Calculated properties

rhombohedral BrCuO2Sr2 (R-3m) was studied in r²SCAN, where its elastic constant C11 equals 86.3 GPa, its elastic constant C12 equals 42.7 GPa, its elastic constant C13 equals 33.5 GPa, its elastic constant C33 equals 86.2 GPa, its elastic constant C44 equals 17.3 GPa and its elastic constant C14 equals 5.1 GPa.